Computed values

At the r2SCAN level, monoclinic Au8Pt2Pd (space group C2/m) shows an average volume per atom of 16.8 Å³/atom.

At the PBEsol level, cubic TlSrO3 (space group Pm-3m) shows an average volume per atom of 15.0 Å³/atom.

At the r2SCAN level, orthorhombic In3Pd (space group Pnma) shows a product of resistivity and electron mean free path along the least favourable axis of 19.1 ×10⁻¹⁶ Ω m².

At the r2SCAN+rVV10 level, monoclinic SbO5SF (space group P2_1/c) shows a formation energy per atom of -1.54 eV atom⁻¹.

At the r2SCAN level, a randomly substituted solid solution of Cu2ZnSiSe0.417S3.583 (space group Pmn2_1) shows a mean Cu–Se NN distance of 2.41 Å, a mean Cu–S NN distance of 2.29 Å, a mean Zn–Se NN distance of 2.44 Å, a mean Zn–S NN distance of 2.35 Å, a mean Si–Se NN distance of 2.28 Å and a mean Si–S NN distance of 2.15 Å.

According to PET-OMAD-S (machine-learned potential), monoclinic NbTaSc2Se8 (space group C2) has a B0 of 69 GPa.

At the r2SCAN+U level, monoclinic SnNiBi2O6 (space group P2_1/c) shows a Ni quadrupolar coupling magnitude of 5.54 MHz, a highest pure quadrupole resonance frequency of nickel of 2.80 MHz, a Vzz at the Sn nucleus of 1.88 ×10²¹ V/m² and a Sn-site field-gradient asymmetry parameter of 0.78.

According to r2SCAN, monoclinic vanadium tetraphosphide (space group C2/c) has an n-type DOS effective mass of 2.1 mₑ, an effective DOS Nc (T = 300 K) of 7.7e+19 per cm³, a splitting between the lowest CB and the next like-spin CB of 0.04 eV, an effective hole mass of 0.94 mₑ, a density-of-states mass md* for holes of 1.0 mₑ and an effective density of states in the valence band at 300 K of 2.6e+19 per cm³.